Computed values

CaIrPdSn2 (P4/nmm) by r2SCAN → ΔE_hull 23 meV atom⁻¹, energy of cohesion 4.57 eV atom⁻¹, DOS(EF) 0.50 per eV per atom, γ_band 5.85 mJ/(mol K²), density 8.68 g cm⁻³, DFT+SOC formation energy -0.597 eV atom⁻¹
Zn3Sb2 (C2/m) by r2SCAN+rVV10 → ΔE_hull 23 meV atom⁻¹, energy of cohesion 2.15 eV atom⁻¹, DOS(EF) 0.011 per eV per atom, γ_band 0.15 mJ/(mol K²), density 5.91 g cm⁻³, DFT+SOC formation energy -0.020 eV atom⁻¹ [expt.: Zn3Sb2 (orthorhombic): density = 6.33 g/cm³; Zn3Sb2 (phase not stated): formation enthalpy = -30.5 kJ/mol (298 K)]
Co4ScTa (F-43m) by r2SCAN → ΔE_hull 70 meV atom⁻¹, energy of cohesion 5.29 eV atom⁻¹, DOS(EF) 0.60 per eV per atom, γ_band 8.46 mJ/(mol K²), density 9.75 g cm⁻³, DFT+SOC formation energy -0.139 eV atom⁻¹
Sb3SnZn3 (R-3) by r2SCAN+rVV10 → ΔE_hull 98 meV atom⁻¹, energy of cohesion 2.38 eV atom⁻¹, DOS(EF) 0.29 per eV per atom, γ_band 4.76 mJ/(mol K²), density 6.34 g cm⁻³, DFT+SOC formation energy 0.034 eV atom⁻¹
MnAl3 (I4/mmm) by r2SCAN → ΔE_hull 4 meV atom⁻¹, energy of cohesion 3.72 eV atom⁻¹, DOS(EF) 0.40 per eV per atom, γ_band 3.72 mJ/(mol K²), density 3.92 g cm⁻³ [expt.: MnAl3 (phase not stated): density = 3.896 g/cm³ (X-ray)]
AgCo2Y2 (P4/mbm) by r2SCAN → ΔE_hull 135 meV atom⁻¹, energy of cohesion 4.19 eV atom⁻¹, DOS(EF) 0.63 per eV per atom, γ_band 7.50 mJ/(mol K²), density 6.78 g cm⁻³
SrIn5 (Cmmm) by r2SCAN → ΔE_hull 71 meV atom⁻¹, energy of cohesion 2.57 eV atom⁻¹, DOS(EF) 0.44 per eV per atom, γ_band 6.24 mJ/(mol K²), density 6.62 g cm⁻³
Cu6Zn (R-3) by r2SCAN → ΔE_hull 42 meV atom⁻¹, energy of cohesion 3.55 eV atom⁻¹, DOS(EF) 0.29 per eV per atom, γ_band 4.83 mJ/(mol K²), density 9.02 g cm⁻³
La3Si5 (Cmcm) by r2SCAN → ΔE_hull 50 meV atom⁻¹, energy of cohesion 5.10 eV atom⁻¹, DOS(EF) 0.54 per eV per atom, γ_band 10.16 mJ/(mol K²), density 5.11 g cm⁻³
Ag8In (I4/mmm) by r2SCAN → ΔE_hull 8 meV atom⁻¹, energy of cohesion 2.84 eV atom⁻¹, DOS(EF) 0.27 per eV per atom, γ_band 5.76 mJ/(mol K²), density 10.16 g cm⁻³
Ga5Ir2Sr (Immm) by r2SCAN → ΔE_hull 31 meV atom⁻¹, energy of cohesion 4.33 eV atom⁻¹, DOS(EF) 0.42 per eV per atom, γ_band 7.84 mJ/(mol K²), density 9.06 g cm⁻³, DFT+SOC formation energy -0.541 eV atom⁻¹
Chevrel phase Mo6NpSe8 by r2SCAN → ΔE_hull 0.0 meV atom⁻¹, energy of cohesion 4.71 eV atom⁻¹, DOS(EF) 0.55 per eV per atom, γ_band 19.5 mJ/(mol K²), density 7.66 g cm⁻³, DFT+SOC formation energy -0.806 eV atom⁻¹
GaRhRuSc (F-43m) by r2SCAN → ΔE_hull 25 meV atom⁻¹, energy of cohesion 5.41 eV atom⁻¹, DOS(EF) 0.61 per eV per atom, γ_band 5.80 mJ/(mol K²), density 8.94 g cm⁻³
Al4CoU (P-62m) by r2SCAN → ΔE_hull 25 meV atom⁻¹, energy of cohesion 4.44 eV atom⁻¹, DOS(EF) 0.53 per eV per atom, γ_band 7.50 mJ/(mol K²), density 6.81 g cm⁻³, DFT+SOC formation energy -0.363 eV atom⁻¹
Ir2RuW (Ama2) by r2SCAN → ΔE_hull 16 meV atom⁻¹, energy of cohesion 7.47 eV atom⁻¹, DOS(EF) 0.39 per eV per atom, γ_band 3.72 mJ/(mol K²), density 19.46 g cm⁻³, DFT+SOC formation energy -0.339 eV atom⁻¹
AuHfMoTi (P4mm) by r2SCAN → ΔE_hull 12 meV atom⁻¹, energy of cohesion 5.39 eV atom⁻¹, DOS(EF) 0.75 per eV per atom, γ_band 7.04 mJ/(mol K²), density 12.31 g cm⁻³, DFT+SOC formation energy -0.386 eV atom⁻¹
AuGa5Mg (P4/mmm) by r2SCAN → ΔE_hull 148 meV atom⁻¹, energy of cohesion 2.80 eV atom⁻¹, DOS(EF) 0.36 per eV per atom, γ_band 5.95 mJ/(mol K²), density 7.28 g cm⁻³, DFT+SOC formation energy -0.052 eV atom⁻¹
CaFeRuB2 (I-4m2) by r2SCAN → ΔE_hull 58 meV atom⁻¹, energy of cohesion 5.39 eV atom⁻¹, DOS(EF) 0.21 per eV per atom, γ_band 2.45 mJ/(mol K²), density 5.05 g cm⁻³
IrLa3PtRhSn3 (P-6) by r2SCAN → ΔE_hull 0.0 meV atom⁻¹, energy of cohesion 5.44 eV atom⁻¹, DOS(EF) 0.51 per eV per atom, γ_band 10.89 mJ/(mol K²), density 9.98 g cm⁻³, DFT+SOC formation energy -1.006 eV atom⁻¹
Ca3Ga4Ru4 (I-43m) by r2SCAN → ΔE_hull 14 meV atom⁻¹, energy of cohesion 4.27 eV atom⁻¹, DOS(EF) 0.31 per eV per atom, γ_band 8.1 mJ/(mol K²), density 6.02 g cm⁻³
Cu2HfP2 (P-3m1) by r2SCAN → ΔE_hull 0.0 meV atom⁻¹, energy of cohesion 4.90 eV atom⁻¹, DOS(EF) 0.10 per eV per atom, γ_band 1.20 mJ/(mol K²), density 8.03 g cm⁻³, DFT+SOC formation energy -0.709 eV atom⁻¹
Ag3F8Np (I4/mmm) by r2SCAN → ΔE_hull 0.0 meV atom⁻¹, energy of cohesion 4.07 eV atom⁻¹, DOS(EF) 0.60 per eV per atom, γ_band 17.0 mJ/(mol K²), density 6.81 g cm⁻³, DFT+SOC formation energy -2.409 eV atom⁻¹
Bi2Nb3Se6 (P63/mcm) by r2SCAN+rVV10 → ΔE_hull 10 meV atom⁻¹, energy of cohesion 4.60 eV atom⁻¹, DOS(EF) 0.38 per eV per atom, γ_band 9.9 mJ/(mol K²), density 6.99 g cm⁻³, DFT+SOC formation energy -0.828 eV atom⁻¹
CaRh4Sn3Sr2 (P-4m2) by r2SCAN → ΔE_hull 22 meV atom⁻¹, energy of cohesion 4.37 eV atom⁻¹, DOS(EF) 0.46 per eV per atom, γ_band 10.9 mJ/(mol K²), density 7.19 g cm⁻³, DFT+SOC formation energy -0.650 eV atom⁻¹
NbTe2 (P63/mmc) by r2SCAN+rVV10 → ΔE_hull 0.0 meV atom⁻¹, energy of cohesion 4.47 eV atom⁻¹, DOS(EF) 0.31 per eV per atom, γ_band 2.22 mJ/(mol K²), density 6.92 g cm⁻³, DFT+SOC formation energy -0.539 eV atom⁻¹ [expt.: NbTe2 (C2/m): Sommerfeld coefficient = 3 mJ/(mol K²); NbTe2 (monoclinic, distorted octahedral, C2/m): density = 7.37 g/cm³]
Ba2NiCuSb2 (P-6m2) by r2SCAN+rVV10 → ΔE_hull 65 meV atom⁻¹, energy of cohesion 3.95 eV atom⁻¹, DOS(EF) 0.50 per eV per atom, γ_band 7.08 mJ/(mol K²), density 6.29 g cm⁻³, DFT+SOC formation energy -0.768 eV atom⁻¹
In2Y13 (P-1) by r2SCAN → ΔE_hull 54 meV atom⁻¹, energy of cohesion 4.04 eV atom⁻¹, DOS(EF) 0.81 per eV per atom, γ_band 28.5 mJ/(mol K²), density 4.85 g cm⁻³
Ce2MnNa3S6 (C2/m) by r2SCAN → ΔE_hull 16 meV atom⁻¹, energy of cohesion 4.44 eV atom⁻¹, DOS(EF) 0.86 per eV per atom, γ_band 24.2 mJ/(mol K²), density 3.63 g cm⁻³
Co2Ti (P63/mmc) by r2SCAN → ΔE_hull 50 meV atom⁻¹, energy of cohesion 4.93 eV atom⁻¹, DOS(EF) 1.09 per eV per atom, γ_band 7.74 mJ/(mol K²), density 7.37 g cm⁻³
AgSiY2 (Amm2) by r2SCAN → ΔE_hull 42 meV atom⁻¹, energy of cohesion 4.53 eV atom⁻¹, DOS(EF) 0.51 per eV per atom, γ_band 4.76 mJ/(mol K²), density 5.47 g cm⁻³
SrPt2Ge2 (P4/nmm) by r2SCAN → ΔE_hull 9 meV atom⁻¹, energy of cohesion 5.03 eV atom⁻¹, DOS(EF) 0.42 per eV per atom, γ_band 4.90 mJ/(mol K²), density 10.51 g cm⁻³, DFT+SOC formation energy -0.827 eV atom⁻¹
B6BaRh12 (R-3m) by r2SCAN → ΔE_hull 0.0 meV atom⁻¹, energy of cohesion 5.88 eV atom⁻¹, DOS(EF) 0.78 per eV per atom, γ_band 35.1 mJ/(mol K²), density 9.80 g cm⁻³